Compound & Symmetry & Method & Result \\
\hline
orthorhombic AlP3Sr3 & Cmce, no. 64 & r2SCAN+rVV10 & energy above hull 0.0 meV/atom; cohesive energy 4.15 eV/atom; density 3.43 g/cm³ \\
junction between GaAsP (P fraction 0.125) and AlGaAs (Al fraction 0.5) on GaAs(001) & - & HSE06 with spin–orbit coupling & electron barrier from the first layer into the second 0.298 eV; hole barrier from the first layer into the second 0.257 eV; computed first layer's gap 1.40 eV; computed second layer's gap 1.96 eV \\